Calculated properties

Compound  Symmetry  Case  Theory  Change in total magnetization [μB]
NaFeO2  P41212  neutral O vacancy, O-rich  r²SCAN+U  0.0